{"formula": "Fm-3m Ir(111) on P63/mmc Cr2AlC(0001)", "xc": "r2SCAN+rVV10", "work of separation [J/m²]": 6.77, "shortest distance across [Å]": 2.62, "contact potential [eV]": 0.81}
{"formula": "La12Fe6Ga", "sg": "Im-3", "xc": "DFT (r2SCAN)", "field gradient Vzz (La) [×10²¹ V/m²]": -10.2, "field gradient's asymmetry (La)": 0.39, "quadrupole coupling size (La) [MHz]": 50.8, "highest NQR line (La) [MHz]": 10.7, "field gradient Vzz (Fe) [×10²¹ V/m²]": 3.22, "field gradient's asymmetry (Fe)": 0.68}
{"formula": "BaAlGe3", "sg": "Fmm2", "xc": "DFT (r2SCAN)", "mean Bader charge (Ba) [e]": 1.27, "mean Bader charge (Al) [e]": 1.36, "mean Bader charge (Ge) [e]": -0.88}
{"formula": "Mg2VCl6", "sg": "C2/m", "xc": "r2SCAN+U+rVV10 shifted to the HSE06 gap", "refractive index at 589 nm (at 36° from c)": 1.74, "refractive index at 589 nm (at 49° from a)": 1.78, "refractive index at 589 nm (along b)": 1.78}
{"formula": "monoclinic MoTe2", "case": "dilute Si dopant", "xc": "r2SCAN+rVV10", "remark": "it replaces Te; with a chemical potential of -0.29 eV for the replaced atom", "heat of solution from its element [eV]": 0.63}
{"formula": "ZrCu", "sg": "Pm-3m", "xc": "DFT (r2SCAN)", "permittivity at 633 nm (ε1)": -2.6, "permittivity at 633 nm (ε2)": 13}
{"formula": "film of Eu on 6H-SiC(0001)", "xc": "r2SCAN with HSE06 band edges", "remark": "this method failed its lab check", "electron barrier [eV]": 0.64, "hole barrier [eV]": 2.26}
{"formula": "Pm-3m YPt3(100) on P-3m1 Ge2As2Te5(0001)", "xc": "r2SCAN+rVV10", "remark": "this method failed a lab check: work of separation", "work of separation [J/m²]": 1.94}
{"formula": "Fr2Np3O8(TeO3)2", "sg": "P-1", "xc": "r2SCAN+U", "mean Bader charge (Fr) [e]": 0.93, "mean Bader charge (Np) [e]": 2.90, "mean Bader charge (Te) [e]": 2.36, "mean Bader charge (O) [e]": -1.09}
{"formula": "CaZnUO5", "sg": "Pm", "xc": "DFT (r2SCAN)", "formation energy [eV per atom]": -3.0}
{"formula": "UAuGa", "sg": "P63/mmc", "xc": "DFT (r2SCAN)", "reflectance (450 nm) [%]": 58, "reflectance (550 nm) [%]": 59, "reflectance (633 nm) [%]": 59, "reflectance (650 nm) [%]": 59}
{"formula": "LaHICl", "sg": "P63mc", "xc": "r2SCAN+rVV10", "electron mass (in the ab plane) [m_e]": 3.1, "electron mass (along c) [m_e]": 20}
{"formula": "Pd3AuSn", "sg": "C2/c", "xc": "DFT (r2SCAN)", "volume [Å³ per atom]": 16}
{"formula": "Mn5Ni8Sn3", "sg": "R-3m", "xc": "DFT (r2SCAN)", "shear modulus [GPa]": 40, "Young's modulus [GPa]": 109}
{"formula": "Mn6Zn2CN", "sg": "P4/mmm", "xc": "DFT (r2SCAN)", "resistivity times mean free path along worst axis [×10⁻¹⁶ Ω m²]": 28.3, "spin polarisation of current [%]": 54}
{"formula": "MgMn2SnO6", "sg": "R3", "xc": "DFT (r2SCAN)", "calculated band gap [eV]": 0.4}